Simulation summary

crystal; space group; theory; remark; magnetic moment per formula unit [μB]
RuSSb; P2₁/c; HSE; -; 0.00
intermetallic FeRh₂; I4₁/amd; r²SCAN; -; 0.00
intermetallic MoCoCu₂; P4/mmm; GGA-PBEsol; "doubtful; another spin order may be lower"; 0.56
CaAl₂O₄ (calcium aluminum oxide); Cmcm; r²SCAN; -; 0.00
MgSnN₂ (magnesium tin nitride); I4₁/amd; r2SCAN+rVV10; -; 0.00
intermetallic Cr₂NiIn; P4mm; r²SCAN; -; 0.00
ScFe₂Si₂ (scandium iron silicide); Pbcm; r²SCAN; -; 0.00
CrRuB₈ (chromium ruthenium boride); P2₁/c; r²SCAN; -; 0.00